DFT results

CaAl2Se4 in Cccm, No. 66 was studied in r2SCAN+rVV10, where its gap slope with pressure equals -35.7 meV/GPa, its calculated gap slope with log volume equals 1.39 eV, its calculated least direct gap slope with log volume equals 1.34 eV and its hydrostatic bulk modulus equals 38.8 GPa.